Calculated properties

We ran r2SCAN on KInS2 in R-3m and found that its hull distance is 34 meV atom⁻¹, its E_coh is 3.42 eV per atom and its density is 3.77 g cm⁻³. We ran HSE06 on BiCrNbO6 in Cmm2 and found that its largest unsigned sphere-projected magnetic moment among chromium sites is 2.45 Bohr magnetons. We ran r2SCAN+rVV10 on Tl2RhBr6 in Fm-3m and found that its bromine 4p band centre (filled states only, Fermi level at zero) is -1.86 eV. When ZnP in Pbca is calculated with r2SCAN, the electron density-of-states effective mass is 1.2 m_0, the electron effective density of states (Nc) at 300 K is 3.3e+19 per cm³, the spacing of the two lowest CBs is 0.09 eV, the valence-band hole effective mass is 0.40 m_0, the DOS effective mass m*_DOS (holes) is 0.85 m_0 and the effective DOS N_v (T = 300 K) is 1.9e+19 per cm³. We ran r2SCAN with HSE06 band edges on La-site Zr (ZrLa) in La3CuSiS7 in P6_3 (in the growth that favours it most) (remark: further charges may be stable) and found that its formation energy with the Fermi level at midgap is 0.72 eV. We ran r2SCAN+rVV10 on cubic Ge(111) covered by pyrochlore Bi2Ru2O7(111) and found that its shortest nearest-neighbor distance across the interface is 1.82 angstrom. We ran r2SCAN on CaCu2GeS4 in I-42m and found that its refractive index n_⊥ for polarisation normal to c is 2.608 and its refractive index for light polarized along the c axis is 2.557. When a nanosheet of GeGaSbSe in P3m1 (2 layers) is calculated with MS1, the directional harmonic mean hole mass ⟨1/m_h*⟩⁻¹ is 0.141 m_0. We ran HSE06 on KEuMnH6 in F-43m and found that its calculated min. direct gap is 1.92 eV. When paraelectric lithium tantalate is calculated with r2SCAN, the average electronic contribution to the dielectric constant is 4.90. As measured, LiTaO3 (R3c) has an electronic permittivity of 4.5 (single crystal, in the basal plane, 300 K, infrared reflectivity fit). When Fe on Ga's site next to interstitial Ga in wurtzite GaN in P63mc is calculated with HSE06 (remark: Fe_Ga–Ga_i(+1) has rearranged away from the named sites), the magnetic moment (q = +1) is 3 Bohr magnetons. We ran r2SCAN on CuNiSe4 in P2_1/c and found that its bare plasma frequency ω_pl is 2.80 eV, its √⟨v_F²⟩ is 4.03 ×10⁵ m/s, its ρλ is 25.8 ×10⁻¹⁶ Ω m², its minimum unscreened plasma frequency is 2.75 eV, its Drude plasma energy (maximum over directions) is 2.84 eV and its product of resistivity and electron mean free path along the most favourable axis is 24.6 ×10⁻¹⁶ Ω m². When Ba2OAtF in C2/m is calculated with HSE06, the calculated band gap is 4.04 eV. We ran r2SCAN on Sc4TiMnCo6 in P-3m1 (remark: doubtful) and found that its net magnetic moment μ is 0.52 μB per atom. When amorphous Ge32As10Te58 is calculated with a learned potential, the density is 5.243 g cm⁻³, the number density n is 30.145 atoms/nm³ and the average coordination number is 2.828. We ran r2SCAN+U on MnInGaO4 in Imma (at 600 K) and found that its κ_L ∥ a (within one 100 nm grain) is 4.7 W/m·K, its phonon thermal conductivity in the b direction inside one 100 nm grain is 5.4 W/m·K and its phonon thermal conductivity in the c direction inside one 100 nm grain is 4.7 W/m·K. We ran r2SCAN+rVV10 on Zr2Se3S in Pmn21 (at 300 K) and found that its median free path of the heat carriers is 51 nm, its median group velocity v_g of the heat carriers is 2.6 km s⁻¹ and its κ-weighted median phonon relaxation time is 24 ps. We ran r2SCAN on Hf3CSb in Cmcm and found that its bare plasma frequency ω_pl is 3.41 eV, its √⟨v_F²⟩ is 4.54 ×10⁵ m/s, its ρλ is 20.1 ×10⁻¹⁶ Ω m², its minimum unscreened plasma frequency is 2.52 eV, its Drude plasma energy (maximum over directions) is 4.32 eV and its product of resistivity and electron mean free path along the most favourable axis is 13.1 ×10⁻¹⁶ Ω m². When Zr5Pd4Zn in P4/mmm is calculated with r2SCAN, the wavelength of the dip in R(λ) is 400 nm and the dip reflectance is 30 %. When MgNb3Ir4 in P4/mmm is calculated with r2SCAN, the bare plasma frequency ω_pl is 6.36 eV, the √⟨v_F²⟩ is 5.47 ×10⁵ m/s, the ρλ is 7.29 ×10⁻¹⁶ Ω m², the minimum unscreened plasma frequency is 5.65 eV, the Drude plasma energy (maximum over directions) is 6.68 eV and the product of resistivity and electron mean free path along the most favourable axis is 6.48 ×10⁻¹⁶ Ω m². When Y2Fe2B2C in C2/m is calculated with r2SCAN, the shear modulus G is 81.1 GPa, the elastic modulus is 202 GPa, the Poisson's ratio is 0.25, the density is 5.74 g cm⁻³, the bulk modulus is 132 GPa and the universal anisotropy index A^U is 0.44. We ran HSE06 on a random alloy of Cu2Cd0.75Zn0.25GeSe4 in I-42m and found that its calculated band gap is 0.85 eV. When CaLaNiRh in Amm2 is calculated with r2SCAN, the E_form is -0.40 eV per atom. We ran HSE06 on KCeTe2 in R-3m and found that its calculated band gap is 2.24 eV.